Y2MnO5 [C2/m] was studied in DFT-PBEsol, where its net magnetic moment equals 0.00 μB per formula unit. calcium iridium boride (Ca2Ir9B6) [#166] was studied in DFT-PBE, where its magnetic moment per formula unit equals 0.00 μB. Within DFT-r2SCAN, PbO2 [I4/m] is found to have a total spin moment of 0.00 μB/formula unit. manganese niobium oxide (Mn4Nb2O9) [#165] was studied in HSE06+D3 (remark: D3 may have made this false; in its own antiferromagnetic order), where its total magnetic moment equals 0.00 μB/formula unit. Within r2SCAN+rVV10, SrCaSn [Pnma] is found to have a magnetic moment per formula unit of 0.00 μB. CdFeNbO5 [C2/c] was studied in DFT-r2SCAN, where its magnetic moment equals 0.00 μB per formula unit. Within DFT-PBEsol, the Co-Ru-Cu compound CoRuCu [#156] (remark: doubtful; other calculations of this phase find no net moment) is found to have a magnetic moment per formula unit of 1.36 μB. GdGa3 [P63/mmc] was studied in DFT-r2SCAN, where its magnetic moment per formula unit equals 0.00 μB. sodium technetium fluoride (NaTcF5) [#15] was studied in DFT-r2SCAN, where its net moment equals 0.00 μB/formula unit. Within DFT-r2SCAN, scandium titanium oxide (ScTi2O) [#129] is found to have a total spin moment of 0.00 μB per formula unit. Within r2SCAN+rVV10, K2PaNp2Se6 [C2/m] is found to have a M_tot of 0.00 μB per formula unit. the Ti-Mo-Co compound Ti6MoCo5 [#71] was studied in DFT-r2SCAN, where its total magnetic moment equals 3.05 μB/formula unit. Within r2SCAN+rVV10, sodium lithium strontium sulfide (NaLiSrS2) [#156] is found to have a magnetic moment of 0.00 μB per formula unit. lanthanum silver antimonide (LaAgSb2) [#129] was studied in r2SCAN+rVV10, where its total magnetic moment per formula unit equals 0.00 μB. Within DFT-r2SCAN, the Mn-Pd-Ni compound MnPdNi3 [#5] (remark: another spin order may be lower) is found to have a magnetic moment per formula unit of 6.26 μB. copper beryllium gallium selenide (CuBe2GaSe4) [#121] was studied in DFT-r2SCAN, where its total spin moment per formula unit equals 0.00 μB.